Simulation summary

Fe2VCl8 (No. 12); r2SCAN+U+rVV10; electrons per atom (filled shells, Fe 3d): 5.9; band centre from the valence band top (filled shells, Fe 3d): -6.37 eV; electrons per atom (filled shells, V 3d): 3.6; band centre from the valence band top (filled shells, V 3d): -1.28 eV; electrons per atom (filled shells, Cl 3p): 5.5; band centre from the valence band top (filled shells, Cl 3p): -3.10 eV
RuPdIn2 (No. 123); DFT (r2SCAN); electrons per atom (filled shells, In 5p): 2.0; band centre from the Fermi level (filled shells, In 5p): -3.96 eV
PdPt6Zn2 (C2/m); DFT (r2SCAN); electrons per atom (filled shells, Pd 4d): 9.3; band centre from the Fermi level (filled shells, Pd 4d): -3.05 eV; electrons per atom (filled shells, Pt 5d): 9.1; band centre from the Fermi level (filled shells, Pt 5d): -3.14 eV; electrons per atom (filled shells, Zn 3d): 10; band centre from the Fermi level (filled shells, Zn 3d): -7.20 eV
AlC3N3Cl6 (No. 2); r2SCAN+rVV10; electrons per atom (filled shells, Cl 3p): 5.2; band centre from the valence band top (filled shells, Cl 3p): -1.82 eV
Zr2PtBe2 (P4/mbm); DFT (r2SCAN); electrons per atom (filled shells, Zr 4d): 2.9; band centre from the Fermi level (filled shells, Zr 4d): -1.90 eV; electrons per atom (filled shells, Pt 5d): 8.8; band centre from the Fermi level (filled shells, Pt 5d): -3.78 eV
TaWCrMn (No. 216); DFT (r2SCAN); electrons per atom (filled shells, Mn 3d): 5.9; band centre from the Fermi level (filled shells, Mn 3d): -2.21 eV
C34H28N4 (No. 12); r2SCAN+rVV10; electrons per atom (filled shells, C 2p): 2.8; band centre from the valence band top (filled shells, C 2p): -5.13 eV; electrons per atom (filled shells, H 1s): 0.7; band centre from the valence band top (filled shells, H 1s): -5.20 eV; electrons per atom (filled shells, N 2p): 3.4; band centre from the valence band top (filled shells, N 2p): -4.38 eV
Y3In3Al (No. 12); DFT (r2SCAN); electrons per atom (filled shells, Y 4d): 2.0; band centre from the Fermi level (filled shells, Y 4d): -1.61 eV; electrons per atom (filled shells, In 5s): 1.1; band centre from the Fermi level (filled shells, In 5s): -5.85 eV; electrons per atom (filled shells, In 5p): 2.4; band centre from the Fermi level (filled shells, In 5p): -2.18 eV